We ran r2SCAN+rVV10 on NiCo₂Te₆ (nickel cobalt telluride) (space group P3̄1m, no. 162) and found that its mean Bader atomic volume of nickel is 12.6 Å3, its mean Bader atomic volume of cobalt is 12.1 Å3 and its mean Bader atomic volume of tellurium is 27.7 Å3.

We ran r²SCAN on the (331) surface plane of Ca₂HgGe (calcium mercury germanide) (space group Fm3̄m, no. 225) and found that its surface energy per unit area is 0.73 J m⁻².

We ran HSE on negative charge carriers (e⁻) in PbFCl-type terbium oxychloride and found that its S (300 K, doping 1e+18 cm⁻³) is -406 μV/K, its S (300 K, doping 1e+19 cm⁻³) is -214 μV/K, its S (300 K, doping 1e+20 cm⁻³) is -70 μV/K and its S (300 K, doping 1e+21 cm⁻³) is -60 μV/K.

When VPdS₂ (vanadium palladium sulfide) (space group P6̄m2, no. 187) is calculated with HSE, the DOS within ~0.2 eV of E_F is 0.332 states/eV per atom, the mean carrier speed at the Fermi energy is 4.580 10⁵ m/s, the shear modulus (VRH average) is 61.85 GPa, the VRH-averaged elastic modulus E is 159.3 GPa, the c11 is 184.5 GPa and the c12 is 59.51 GPa.

We ran HSE06 with spin–orbit coupling on electrons in BaGa2As2O7 (space group R32) and found that its S (300 K, doping 1e+18 cm⁻³) is -668 μV/K, its S (300 K, doping 1e+19 cm⁻³) is -470 μV/K, its S (300 K, doping 1e+20 cm⁻³) is -272 μV/K and its S (300 K, doping 1e+21 cm⁻³) is -86 μV/K.

When the (112̄0) surface plane of copper chromium diselenide (space group R3m, no. 160) (CuCrSe₂-terminated, with CuCrSe₂ beneath) is calculated with r²SCAN, the surface energy per unit area is 0.59 J m⁻².

We ran r²SCAN on CoPt4 (space group I4/m) and found that its bare conduction-electron plasma energy E_p is 4.81 eV, its localised surface plasmon Q factor (−ε_1/ε_2) for 633 nm light is 0.45, its solar absorptance of an opaque sample is 29 %, its fraction of daylight transmitted by a 10-nm-thick film is 14 %, its spectral extent of optical hyperbolicity is 0.00 eV and its average interband ε₂ between 800 and 2500 nm is 65.

We ran r²SCAN on the (0001) surface plane of HoCd₂ intermetallic (space group P6/mmm, no. 191) (terminated by 2 Cd, with Ho beneath) and found that its work function φ is 4.19 eV.

We ran r²SCAN on AlSc₂Zr intermetallic (space group P4/mmm, no. 123) (fixed MgSc₂Zr cell) and found that its mean nearest-neighbour distance is 3.131 Å and its ⟨d⟩ from the Al site to its 12 NNs is 3.147 Å.

We ran r²SCAN on Hf₂RhIr intermetallic (space group Cmcm, no. 63) and found that its D_calc is 15.30 g/cm3, its decomposition energy (negative if stable) is -24 meV per atom, its cohesive energy E_c is 7.39 eV/atom and its N(E_F) is 0.33 per eV per atom.

When the hexagonal V₂AlC(0001)/rhombohedral InF₃(0001) interface is calculated with r2SCAN+rVV10 (remark: this method failed a lab check: work of separation), the work of separation per unit area is 2.44 J m⁻².

When FeTiF₆ (iron titanium fluoride) (space group P1̄, no. 2) (at T = 300 K) is calculated with r2SCAN+U, the 3rd-order/2nd-order force ratio in percent for thermal displacements with classical statistics is 21, the four-phonon share of heat-carrying phonon scattering in per cent is 19 and the tunnelling contribution as a percentage of thermal conductivity is 17.

We ran r2SCAN+rVV10 on Fm-3m CdF2(110) on I4mm BaSrTi2O6(100) [perovskite (110)] and found that its work of separation per unit area is 1.54 J m⁻², its minimum interfacial distance is 2.09 Å and its interfacial dipole energy is -1.11 eV.

We ran r2SCAN+rVV10 on C₁₃H₉Cl₂N₅ (space group P1̄, no. 2) and found that its electron eff. mass (23° off the (100) normal) is 4.1 m_0, its electron m* at 15° relative to [110] is 4.7 m_0 and its electron effective mass at 7° from the c axis is 15 m_0.

When molybdenum (space group P6₃/mmc, no. 194) is calculated with r²SCAN, the D_calc is 9.949 g/cm3, the mean nearest-neighbour distance is 2.739 Å, the a-axis length is 2.739 Å, the cell length c is 4.929 Å and the minimum pair distance r_min around Mo sites is 2.739 Å. In experiments on Mo (Im-3m), the density is 10.22 g/cm³ (at STP).

When Nb2PtS6 (space group C2/m) is calculated with r2SCAN+rVV10, the elastic constant C11 is 43.9 GPa, the elastic constant C12 is 12.5 GPa, the elastic constant C13 is 20.5 GPa, the elastic constant C22 is 191 GPa, the elastic constant C23 is 34.2 GPa and the elastic constant C33 is 187 GPa.